Calculations on Ac2Fe3Si4 [Cmcm] (double counting: fixed, bands: pbesol, kelvin: 600) with PBEsol+DMFT at 600 K with a fixed double counting, paramagnetic yield a paramagnet's gap by DMFT of 0.0 eV, a mass enhancement by DMFT of 1.53, an electronic heat capacity coefficient γ by DMFT, per formula unit of 26.0 mJ/(mol K²), a paramagnet's largest lasting local moment along one axis by DMFT of 0.60 μB and a largest instantaneous local moment along one axis by DMFT of 1.89 μB.

With PBEsol+DMFT at 600 K with a fixed double counting, paramagnetic, we obtain for Co3MnTa2 [P63/mmc] (double counting: fixed, bands: pbesol, kelvin: 600) a paramagnet's gap by DMFT of 0.0 eV, a mass enhancement by DMFT of 1.64, an electronic heat capacity coefficient γ by DMFT, per formula unit of 43.0 mJ/(mol K²), a lasting local moment by DMFT of 1.16 μB and an instantaneous local moment by DMFT of 2.31 μB.

With r²SCAN+DMFT at 600 K with a fixed double counting, paramagnetic, we obtain for CoNTi [P4/nmm] (double counting: fixed, bands: r2scan, kelvin: 600) a paramagnet's gap by DMFT of 0.0 eV.

With PBEsol+DMFT at 600 K, paramagnetic, we obtain for V5CrGa3N3 [P31m] (double counting: following, bands: pbesol, kelvin: 600) a paramagnet's gap by DMFT of 0.0 eV, a paramagnet's largest lasting local moment along one axis by DMFT of 1.87 μB and a largest instantaneous local moment along one axis by DMFT of 2.66 μB.

Calculations on Ba2NiP3Zn2 [P63/mmc] (double counting: fixed, kelvin: 600) with PBEsol+DMFT at 600 K with a fixed double counting, paramagnetic yield a paramagnet's gap by DMFT of 0.0 eV, a mass enhancement by DMFT of 1.70, an electronic heat capacity coefficient γ by DMFT, per formula unit of 16.0 mJ/(mol K²), a paramagnet's largest lasting local moment along one axis by DMFT of 0.30 μB and a largest instantaneous local moment along one axis by DMFT of 0.98 μB.

With r²SCAN+DMFT at 600 K with a fixed double counting, paramagnetic, we obtain for Fe3Ge3Mn2 [Cmcm] (double counting: fixed, bands: r2scan, kelvin: 600) a paramagnet's gap by DMFT of 0.0 eV, a paramagnet's largest lasting local moment along one axis by DMFT of 2.95 μB and a largest instantaneous local moment along one axis by DMFT of 3.26 μB.

Calculations on Ba4O12Tc3 [R-3m] (double counting: following, bands: r2scan, kelvin: 600) with r²SCAN+DMFT at 600 K, paramagnetic yield a paramagnet's gap by DMFT of 0.0 eV, a paramagnet's largest lasting local moment along one axis by DMFT of 1.10 μB and a largest instantaneous local moment along one axis by DMFT of 2.05 μB.

Calculations on CoGe2Pd3 [P-62m] (double counting: fixed, bands: pbesol, kelvin: 600) with PBEsol+DMFT at 600 K with a fixed double counting, paramagnetic yield a paramagnet's gap by DMFT of 0.0 eV, a mass enhancement by DMFT of 1.89, an electronic heat capacity coefficient γ by DMFT, per formula unit of 25.2 mJ/(mol K²), a paramagnet's largest lasting local moment along one axis by DMFT of 0.71 μB and a largest instantaneous local moment along one axis by DMFT of 1.51 μB.